Computed values

crystal	symmetry	functional	average imaginary part of the interband relative permittivity (800–2500 nm)
orthorhombic NbWIrPt	No. 47	r²SCAN	26